First-principles data

Formula; Symmetry; Theory; Result
trigonal Nb3MnGa2C2; P3m1, no. 156; r2SCAN + spin-orbit coupling; "magnetic anisotropy constant 0.21 MJ/m³; magnetic hardness parameter 1.60; bound on the energy product 20 kJ/m³; spin magnetisation 0.32 T"
cubic Cs2TlFeF6; Fm-3m, no. 225; r2SCAN + spin-orbit coupling; "magnetic anisotropy constant -0.028 MJ/m³; magnetic anisotropy energy -0.035 meV per magnetic atom"
Fe4Rh2Pd2Pt; C2/m; r2SCAN + spin-orbit coupling; "magnetic anisotropy constant 1.71 MJ/m³; magnetic anisotropy energy 0.33 meV per magnetic atom; magnetic anisotropy field 2.9 T; magnetic hardness parameter 1.00; bound on the energy product 425 kJ/m³; spin magnetisation 1.46 T"
LiSrMnCl6; C2; r2SCAN + spin-orbit coupling; "magnetic anisotropy constant 0.29 MJ/m³; magnetic anisotropy energy 0.40 meV per magnetic atom; magnetic anisotropy field 3.4 T; magnetic hardness parameter 2.83; bound on the energy product 9 kJ/m³; spin magnetisation 0.21 T"
monoclinic NaFeAuI5; C2/c, no. 15; r2SCAN + spin-orbit coupling; "magnetic anisotropy constant 0.19 MJ/m³; magnetic anisotropy energy 0.37 meV per magnetic atom"
Na4Bi3MnS8; R-3m; r2SCAN + spin-orbit coupling; "magnetic anisotropy constant 0.045 MJ/m³; magnetic anisotropy energy 0.10 meV per magnetic atom; spin magnetisation 0.13 T"
hexagonal Nb2Co3Ge; P6_3/mmc, no. 194; r2SCAN + spin-orbit coupling; "magnetic anisotropy constant -2.17 MJ/m³; magnetic anisotropy energy -0.37 meV per magnetic atom; spin magnetisation 0.91 T"
orthorhombic Fe2IrPt6; Fmmm, no. 69; r2SCAN + spin-orbit coupling; "magnetic anisotropy constant 2.90 MJ/m³; magnetic anisotropy energy 1.2 meV per magnetic atom"
rhombohedral FePt2Sn4; R-3m, no. 166; r2SCAN + spin-orbit coupling; "magnetic anisotropy constant 0.48 MJ/m³; magnetic anisotropy energy 0.44 meV per magnetic atom"
hexagonal Ti6MnIn2; P-62m, no. 189; r2SCAN + spin-orbit coupling; "magnetic anisotropy constant 0.077 MJ/m³; magnetic anisotropy energy 0.077 meV per magnetic atom"
tetragonal FeRh4Zn2Sn; P4/mmm, no. 123; r2SCAN + spin-orbit coupling; "magnetic anisotropy constant -0.34 MJ/m³; magnetic anisotropy energy -0.24 meV per magnetic atom; spin magnetisation 0.47 T"
trigonal Ag2FeScO4; P-3m1, no. 164; r2SCAN + spin-orbit coupling; "magnetic anisotropy constant 0.35 MJ/m³; magnetic anisotropy energy 0.23 meV per magnetic atom"
tetragonal HfCrGa5; P4/mmm, no. 123; r2SCAN + spin-orbit coupling; "magnetic anisotropy constant -0.32 MJ/m³; magnetic anisotropy energy -0.23 meV per magnetic atom"
TiVSe4; C2/m; r2SCAN + spin-orbit coupling; "magnetic anisotropy constant 0.14 MJ/m³; magnetic anisotropy energy 0.11 meV per magnetic atom; spin magnetisation 0.11 T"
tetragonal NiPt5; P4/mmm, no. 123; r2SCAN + spin-orbit coupling; "magnetic anisotropy constant -1.39 MJ/m³; magnetic anisotropy energy -0.76 meV per magnetic atom; spin magnetisation 0.38 T"
MnPt9Cu2; P4/mmm; r2SCAN + spin-orbit coupling; "magnetic anisotropy constant -1.68 MJ/m³; magnetic anisotropy energy -1.8 meV per magnetic atom"